Simulation summary

formula	symmetry	functional	result
Na2HfB2O6	R-3	DFT (r2SCAN)	effective mass of electrons in the (001) plane 0.94 m_0; electron effective mass along the c axis 0.49 m_0
TiCaRbF6	Imma	r²SCAN+U	electron effective mass me* along the a direction 4.1 m_0